Computed values

Experimentally, unstrained AlP (cubic, F-43m) has a smallest direct gap of 3.6 eV (4.2 K, at Γ point). Within r2SCANh, B3 aluminum monophosphide ((110) plane strained biaxially by +1%) is found to have a calculated direct gap E<sub>g</sub>,dir of 4.271 eV, a strain-induced change in total energy of 2.352 meV/atom and an average in-plane stress (tensile positive) of 1.911 GPa. melt-quenched amorphous Ge<sub>27</sub>Sb<sub>37</sub>Te<sub>36</sub> (at.%) was studied in r2SCAN with HSE06's shift (remark: a learned potential made the glass; this method failed a lab check: Tauc gap, between like materials), where its calculated optical gap E<sub>opt</sub> from Tauc extrapolation equals 0.347 eV. Within r²SCAN, Y4SbS2 (space group Cmcm) is found to have a bare Drude plasma energy of 2.20 eV, a lowest principal unscreened plasma frequency of 1.85 eV, an energy of the lowest plasmon mode of 15.09 eV, a plasmonic quality factor −ε<sub>1</sub>/ε<sub>2</sub> at 633 nm of 0.10, a solar absorptance of an opaque sample of 51 % and a visible transmittance T<sub>vis</sub> at a film thickness of 10 nm of 44 %. Within r²SCAN, ScTi<sub>2</sub>SnN (space group P4/mmm) is found to have a spectral reflectance R(λ) at 450 nm of 41 %, a spectral reflectance R(λ) at 550 nm of 47 %, a spectral reflectance R(λ) at 633 nm of 52 % and a spectral reflectance R(λ) at 650 nm of 51 %. TbWB<sub>4</sub> (space group Pbam) (at T = 600 K) was studied in r²SCAN, where its frequency at which the normalised accumulated lattice thermal conductivity reaches 50% equals 90 cm⁻¹ and its frequency at which the normalised accumulated lattice thermal conductivity reaches 90% equals 154 cm⁻¹. ScCo<sub>6</sub>Ge<sub>4</sub>Si<sub>2</sub> (space group P6/mmm) was studied in r²SCAN, where its elastic constant C<sub>11</sub> equals 342 GPa, its elastic constant C<sub>12</sub> equals 98.4 GPa, its elastic constant C<sub>13</sub> equals 92.7 GPa, its elastic constant C<sub>33</sub> equals 482 GPa and its elastic constant C<sub>44</sub> equals 99.8 GPa. PuGeF<sub>7</sub> (space group P2<sub>1</sub>) was studied in HSE, where its calculated E<sub>g</sub>^dir equals 3.67 eV. YbMg<sub>2</sub> (space group P6<sub>3</sub>/mmc) was studied in r²SCAN, where its bare Drude plasma energy equals 3.68 eV, its energy of the lowest plasmon mode equals 10.88 eV, its plasmonic quality factor −ε<sub>1</sub>/ε<sub>2</sub> at 633 nm equals 2.5, its solar absorptance of an opaque sample equals 21 %, its visible transmittance T<sub>vis</sub> at a film thickness of 10 nm equals 44 % and its energy width ΔE of the hyperbolic window equals 0.00 eV. ZrNi2Ga on AlN(000-1) was studied in r2SCAN with HSE06 band edges (remark: this method failed its lab check), where its Schottky barrier Φ<sub>n</sub> equals 2.43 eV and its Schottky barrier Φ<sub>p</sub> equals 3.18 eV. Li<sub>2</sub>CaZrS<sub>4</sub> (space group P2/m) was studied in r²SCAN, where its average Bader volume per Li atom equals 3.9 Å³, its average Bader volume per Ca atom equals 12.4 Å³, its average Bader volume per Zr atom equals 12.6 Å³ and its average Bader volume per S atom equals 30.6 Å³. Ge<sub>3</sub>Si<sub>6</sub>C(11-20) surface (space group R3m) (5.6 Å thick) was studied in HSE (remark: doubtful: it includes the strain energy of another functional's geometry), where its E<sub>surf</sub> equals 1.01 J/m². Within r²SCAN, ScPdZn<sub>2</sub> (space group Cmcm) is found to have an energy width ΔE of the hyperbolic window of 0.00 eV and an average imaginary part of the interband relative permittivity (800–2500 nm) of 39. Na<sub>2</sub>LiSb (space group P6<sub>3</sub>/mmc) was studied in B1WC, where its V/N equals 25.5 Å3/atom. Within r2SCAN+rVV10, CsVS<sub>3</sub> (space group P-1) is found to have an electric field gradient V<sub>zz</sub> at Cs of 4.78 ×10²¹ V/m², a η<sub>Q</sub>(Cs) of 0.51, a size of the Cs NMR quadrupolar coupling C<sub>Q</sub> of 0.396 MHz, a maximum cesium nuclear quadrupole resonance (NQR) frequency of 0.083 MHz, an electric field gradient V<sub>zz</sub> at V of -4.68 ×10²¹ V/m² and a η<sub>Q</sub>(V) of 0.54. Within r²SCAN, NiPtSb (space group P2<sub>1</sub>/m) is found to have a lightness in the CIE L*a*b* color space of 76, a CIELAB a* of 2, a b* coordinate in CIELAB colour space of 3 and a C* of 3. Within r²SCAN, LaMg4Ni2 (space group Cmmm) is found to have a bulk resistivity times mean free path along the axis where the product is largest of 15.0 ×10⁻¹⁶ Ω m².